formula & space group & theory & onset of direct absorption at 1 per μm [eV] & calculated onset above band gap [eV] & onset of direct absorption at 10 per μm [eV] & direct absorption at 589 nm [per μm] & efficiency of an ideal solar cell 0.5 μm thick by direct absorption [%] \\
\hline
Gd2Zn(SO4)2(TeO3)2 & No. 2 & r2SCAN shifted to the HSE06 gap & 5.97 & 0.19 & 6.45 & 0.00 & 0.0 \\